Computed values

- C₁₅H₁₇CuN₅O [#4]: r²SCAN+rVV10 magnetic moment 0.03 μB/atom
- C₁₈H₁₆CoN₆O₂S₂ [#2]: r²SCAN+rVV10 magnetic moment 0.07 μB/atom
- NbMnB [P-62m]: r2SCAN magnetic moment 0.00 μB/atom
- Cr₂MnGaN [#25]: r2SCAN magnetic moment 0.00 μB/atom